Formula  Symmetry  Case  Method  Remark  Result
RhCu3  #65  -  r2SCAN meta-GGA  -  ΔEf 0.03 eV/atom
Cd3Hg2S4Te  #44  -  PET-MAD-S 1.6 (machine-learned potential)  -  G_VRH 15.00 GPa; Hill-averaged Young's modulus 41.11 GPa; Poisson's ratio (Hill) 0.371; longitudinal acoustic velocity (polycrystalline average) 3.482 km/s; transverse sound velocity vt of the polycrystalline aggregate 1.578 km/s; Debye temperature from elastic constants 175.7 K
HgInAsSe  R3m  La on Hg's site, in the growth that favours it most  r2SCAN+rVV10 with HSE06 band edges  -  formation energy (EF = Eg/2) 1.35 eV
SrCu2OSe  Cmcm  -  r2SCAN meta-GGA  -  average net Bader charge per Sr atom 1.53 e; average net Bader charge per Cu atom 0.40 e; average net Bader charge per O atom -1.39 e; average net Bader charge per Se atom -0.95 e
Cu2AgZn  #123  lattice fixed to that of Pd2AgZn  vdW-DF3-opt2  -  calculated energy band gap 0.00 eV
orthorhombic perovskite calcium titanate  -  N-for-O substitution (N_O), Wyckoff 8d, x = 0.21, y = 0.54, z = 0.71  r2SCAN with HSE06 band edges  further charges may be stable; By its imaginary polar vibration the perfect crystal would distort at 0 K, and these numbers are for the undistorted form  (1-/3+) defect level above the top of the valence band 1.83 eV; (1-/3+) defect level below the bottom of the conduction band 2.09 eV
MgCo6Ge6  P6/mmm  -  r2SCAN meta-GGA  -  ΔEf -0.08 eV/atom
YSc7N8  #166  -  r2SCAN meta-GGA  -  ΔEf -2.17 eV/atom
Ge2S3Se  #6  ε_biax = -1% in the (100) plane  r2SCAN+rVV10  -  lowest q = 0 optical phonon frequency ν_opt (minus sign if imaginary) 102.9 1/cm
TaPt2  #63  [001], [100] shear strain component = +4.5%  HSE06 hybrid DFT  -  lowest q = 0 optical phonon frequency ν_opt (minus sign if imaginary) 49.06 1/cm
Ca2AgGa5  #63  -  r2SCAN meta-GGA  -  L* (CIELAB colour) 82; redness (a*) 2; CIELAB b* (+ yellow, − blue) -1; C* value in CIELAB color space 2
Zr2NiC  #63  -  r2SCAN meta-GGA  -  cell volume per atom 14.9 Å3/atom